At the DFT (r2SCAN) level, a-Mo–Ta–Ni (59 at.% Mo, 29 at.% Ta and 12 at.% Ni) (remark: a learned potential made the glass) shows a density of 11.979 g/cm³, a mean coordination of 12.78, a mean bond length of 2.876 Å and a formation energy of 0.182 eV/atom.

At the DFT (r2SCAN) level, tetragonal distrontium rhodate (Sr2RhO4) (I4/mmm) (remark: has imaginary modes; may be too low, without LO-TO splitting) shows a highest phonon frequency of 744 cm-1.

According to DFT (r2SCAN), monoclinic CsTaAs2O8 (C2/m) (-1% (010) biaxial strain) (remark: doubtful) has a mean electron mass of 1.01 electron masses.

According to DFT (r2SCAN), orthorhombic Na2AuSb (Cmcm) has a lattice thermal conductivity in its best direction at 300 K by the Boltzmann equation in r2SCAN of 0.91 W/(m K).

At the DFT (r2SCAN) level, a dilute solid solution of calcium in hexagonal LuNi4B (P6/mmm) (remark: it replaces Lu; with a chemical potential of -1.89 eV for the replaced atom) shows a heat of solution from its element of -0.67 eV.

At the PBEsol+DMFT level, orthorhombic TaTiCo6 (Pmm2) (+2% (001) biaxial strain) shows a largest lasting moment of a d shell in the paramagnet of 0.362 μB, a largest instantaneous moment of a d shell of 1.617 μB and a mass enhancement of the quasiparticles of 1.592.

According to hybrid DFT (HSE06), Sc on W's site in 2H-WSe2 (P63/mmc) (remark: further charges may be stable) has a zero phonon line (electron capture at charge 0) of 1.06 eV, a relaxation energy (electron capture at charge 0) of 0.02 eV, an emission peak if radiative (electron capture at charge 0) of 1.04 eV and an emission width at 300 K (electron capture at charge 0) of 0.08 eV.

According to DFT (r2SCAN), tetragonal PaCo2Ni (P4/mmm) has an electrons per atom (filled shells, Pa 6d) of 3.7, a band centre from the Fermi level (filled shells, Pa 6d) of -3.61 eV, an electrons per atom (filled shells, Pa 5f) of 1.8, a band centre from the Fermi level (filled shells, Pa 5f) of -2.10 eV, an electrons per atom (filled shells, Co 3d) of 7.9 and a band centre from the Fermi level (filled shells, Co 3d) of -2.04 eV.

At the r2SCAN + spin-orbit coupling level, trigonal Na3H2F (P-3m1) shows a valence spin splitting of 0.00 meV, a valence spin splitting coefficient α of 0.00 eV Å, a conduction spin splitting of 0.00 meV and a conduction spin splitting coefficient α of 0.00 eV Å.

At the DFT (r2SCAN) level, Zr substituting for Ti in TiMo2 (I4/mmm) (1 in 9) shows a lattice constant a of 3.146 Å, a lattice constant c of 9.640 Å, a mean distance from the doped site to its 8 nearest neighbours of 2.818 Å and a change in volume per atom of 1.371 %.

According to TASK, the (101) surface of BaCaPb (P4/nmm) (17.8 Å film) has a surface ionization energy of 3.5 eV.

According to DFT (r2SCAN), MoMnPt14 (P4/mmm) has an electrons per atom (filled shells, Mo 4d) of 5.0, a band centre from the Fermi level (filled shells, Mo 4d) of -3.56 eV, an electrons per atom (filled shells, Mn 3d) of 5.5, a band centre from the Fermi level (filled shells, Mn 3d) of -2.89 eV, an electrons per atom (filled shells, Pt 5d) of 8.9 and a band centre from the Fermi level (filled shells, Pt 5d) of -3.51 eV.

According to SOGGA, hexagonal TiSn (P63/mmc) (remark: doubtful: it relaxed to a cell whose proportions differ from the given one's by over 8%) has a density of states within about 0.2 eV of the Fermi level of 0.866 states/eV per atom and a mean Fermi velocity of 2.472 10⁵ m/s.

According to r2SCAN + spin-orbit coupling, holes in monoclinic V2MoO8 (C2/m) (remark: The undoped crystal's own electrons and holes change the coefficient by 10 μV/K or more up to 10²⁰ per cm³ at 300 K, up to 10²¹ at 600 K and up to 10²¹ at 900 K, and the second set's often at heavier doping and lower temperature too. Those values, of which some even have their sign reversed, hang on the gap, and on giving electrons and holes the same relaxation time. r2SCAN usually makes a gap too narrow) has a Seebeck coefficient at 600 K (doping 1e+18 per cm³) of -106 μV/K, a Seebeck coefficient at 600 K (doping 1e+19 per cm³) of -102 μV/K, a Seebeck coefficient at 600 K (doping 1e+20 per cm³) of -4 μV/K and a Seebeck coefficient at 600 K (doping 1e+21 per cm³) of 184 μV/K.

At the r2SCAN+U level, orthorhombic Na5MnZr2F15 (Cmcm) shows an energy above hull of 5 meV/atom and a density of 3.53 g/cm³.

At the hybrid DFT (HSE06) level, Hf3Ir2Cu (P4/mmm) shows a volume of 17 Å³ per atom.

At the hybrid DFT (HSE06) level, Zn2P2S7 (C2) shows an electronic permittivity of 5.02, a refractive index of 2.24, a birefringence of 0.123, a reflectance below the gap of 0.147 and an electronic polarisability of 32.6 Å³ per formula unit.

According to DFT-PBEsol, trigonal BaLaAg2Zn2 (P-3m1) has an energy of formation of -0.3 eV per atom.

According to DFT (r2SCAN), cubic TiCu3 (Fm-3m) (spin-unpolarized) has a density of 7.86 g/cm³, a cohesive energy of 4.16 eV/atom and a states at Fermi level of 0.68 per eV per atom.

According to r2SCAN with HSE06 band edges, the cadmium vacancy (VCd) in monoclinic CdPtGeO5 (C2/c) (chemical potential limit: equilibrium with host decomposition phases) (remark: further charges may be stable) has a formation energy with Fermi level at valence band top (charge -1) of 2.12 eV and a formation energy with Fermi level at valence band top (charge -2) of 3.05 eV.

According to r2SCAN+rVV10, triclinic CrMoTe4 (P1) has an elastic constant (C24) of 7.0 GPa, an elastic constant (C25) of 1.1 GPa, an elastic constant (C26) of -8.8 GPa, an elastic constant (C34) of 5.2 GPa, an elastic constant (C35) of -0.9 GPa and an elastic constant (C36) of -1.7 GPa.

According to r2SCAN+U, Ca2Fe2O5 (Pbam) (remark: has imaginary modes; without LO-TO splitting) has a top optical phonon of 715 cm⁻¹.

At the r2SCAN+U level, tetragonal manganese monoxide (MnO) (P42/mnm) shows a gain of the lowest order found, collinear or not, over the try's own of 0.0 meV per magnetic atom, a gain of a non-collinear order with the crystal held of 0.0 meV per magnetic atom, a gain of a non-collinear order over the lowest collinear one of 0.0 meV per magnetic atom, a gain of a non-coplanar order over the lowest flat or collinear one of 0.0 meV per magnetic atom, a lead of the lowest order, collinear or not, over parallel spins of 126 meV per magnetic atom and a magnetisation with spins free to turn of 0.00 T.

At the DFT (r2SCAN) level, wurtsalt ZnZrN2 (T = 600 K) shows a frequency below which heat is carried in 100 nm grains (50%) of 133 cm-1 and a frequency below which heat is carried in 100 nm grains (90%) of 307 cm-1.